First-principles data

Formula  Space group  System  Functional  Remark  Formation energy with Fermi level in mid gap [eV]
orthorhombic SnTe  Pnma  Nd dopant on a Sn site, in the growth that favours it most  r2SCAN+rVV10 with HSE06 band edges  -  0.37
BaPdS2  Cmcm  Co on Pd's site, in the growth that favours it most  r2SCAN+rVV10 with HSE06 band edges  further charges may be stable  0.20